* orthorhombic ZnSnP14 in Pnma, negative charge carriers (e⁻): r2SCAN with spin–orbit coupling peak thermoelectric power factor per relaxation time at 300 K 15 ×10¹⁰ W/(m K² s), peak thermoelectric power factor per relaxation time at 600 K 29 ×10¹⁰ W/(m K² s), peak thermoelectric power factor per relaxation time at 900 K 43 ×10¹⁰ W/(m K² s)
* tetragonal TaZnAl2 in I-4m2: HISS bulk modulus B_0 140 GPa
* monoclinic Nb2WReS8 in Pm: HSE (remark: doubtful: it includes the strain energy of another functional's geometry) energy relative to the Pmm2 ordering with 0% unlike pairs -120.4 meV per atom
* trigonal Pd3P2Se6S2 in P-3m1, at 300 kelvin: r2SCAN+rVV10 size of cubic forces relative to harmonic forces in per cent for classical thermal motion 17, 4ph percentage of the scattering rate of heat-carrying modes 10, coherence contribution to lattice thermal conductivity in percent 3
* C13H16N2O2 in Cc: r2SCAN+rVV10 hull distance 169 meV per atom, cohesive energy 4.81 eV per atom, mass density 1.35 g/cm3
* orthorhombic Ca2BiO2(AsO4) in Cmc21, O vacancy, crystallographic site 8b, atomic coordinates (0.15, 0.5, 0.75): r2SCAN with HSE06 band edges (remark: further charges may be stable) charge-state transition level (2+/0) referenced to the VBM 2.37 eV, charge-state transition level (2+/0) under the CBM 2.16 eV
* monoclinic Fr4K2I5Br in C2/m: r2SCAN+D3(BJ) excess enthalpy over a mechanical mixture of P-3m1 Fr2KI3 and P-3m1 Fr2KBr3 1.377 meV per atom
* Nb2Co2Ni in Immm: r²SCAN DOS at E_F 0.73 per eV per atom